DFT results

crystal; symmetry; method; energy of formation [eV per atom]
tetragonal TaMn₂P₂; I4/mmm, no. 139; BLYP; -0.26